AgZr4InC2 (P-6m2) was studied in DFT-HSE06, where its cell volume V equals 142.8 Å³ and its number of atoms in the cell equals 8.
Within r2SCAN+rVV10, GaCs3Br4 (Pmn21, #31) is found to have a cell volume V (16 atoms) of 693.0 Å³ and a volume per atom of 43.31 Å³.
SnCdP2 chalcopyrite was studied in MACE-MPA-0 (machine-learned potential), where its cell volume V equals 420.3 Å³, its number of atoms in the cell equals 16 and its volume per atom equals 26.27 Å³.
Zr10In3Bi3 (P-62m) was studied in DFT-r2SCAN, where its cell volume V equals 373.4 Å³ and its number of formula units Z equals 1.